According to DFT (r2SCAN), IrNi₄Fe₃ (space group C2/m, monoclinic) has an electron occupation of the 3d subshell per iron atom of 6.6, a DOS-weighted average of E − E_F over occupied Fe 3d states of -3.15 eV, an electron occupation of the 3d subshell per nickel atom of 8.8, a DOS-weighted average of E − E_F over occupied Ni 3d states of -2.31 eV, an electron occupation of the 5d subshell per iridium atom of 8.1 and a DOS-weighted average of E − E_F over occupied Ir 5d states of -3.43 eV.